crystal, space group, theory, result
SrCm2O4, Cmcm, DFT (r2SCAN), unit-cell volume 452.2 Å³; number of atoms in the cell 28
monoclinic PbSn₂Br₆, C2/m, r²SCAN+rVV10, unit-cell volume 571.3 Å³; number of atoms in the cell 18
LaY2Al9, R-3m, DFT (r2SCAN), unit-cell volume (hexagonal axes) 717.8 Å³; number of formula units Z 3
monoclinic Cs₂Pb₂UTe₆, C2/m, r²SCAN+rVV10, unit-cell volume (22 atoms) 949.7 Å³
hexagonal Tm₃NiAl₃Si₂, P6̄2m, r²SCAN+rVV10, unit-cell volume (Z = 1) 160.8 Å³
trigonal WCrN₂, P3m1, DFT-PBEsol, unit-cell volume (4 atoms) 43.48 Å³; volume per atom 10.87 Å³
orthorhombic Ta₂WGe₆, C222, DFT-PBEsol, unit-cell volume (18 atoms) 279.4 Å³
TiNiGe half-Heusler, -, DFT (LDA), unit-cell volume (Z = 4) 169.8 Å³
orthorhombic Cs₃CuO₃, Cmcm, DFT (r2SCAN), unit-cell volume 697.5 Å³; number of atoms in the cell 28
trigonal ScAl₅B₂N₈, P3m1, DFT-PBEsol, unit-cell volume 156.9 Å³; number of formula units Z 1; volume per atom 9.807 Å³
tetragonal SrHfO3, I4/mcm, SevenNet-l3i5+D3(BJ) (machine-learned potential), unit-cell volume 273.5 Å³; number of formula units Z 4; volume per atom 13.67 Å³
ZrCoNiSi2, I-4m2, DFT-PBEsol, unit-cell volume (10 atoms) 133.0 Å³
monoclinic YNb₃C₃, C2/m, DFT (r2SCAN), unit-cell volume 1175 Å³; number of formula units Z 12; volume per atom 13.99 Å³
hexagonal BaCaSi₄, P6/mmm, PET-OMat-S (machine-learned potential), unit-cell volume 276.9 Å³; number of formula units Z 2; volume per atom 23.07 Å³
orthorhombic TaVN₂, Cmc2₁, DFT (r2SCAN), unit-cell volume (16 atoms) 155.5 Å³
Cs2PdCl4F, I4/mmm, DFT-PBEsol, unit-cell volume (32 atoms) 975.0 Å³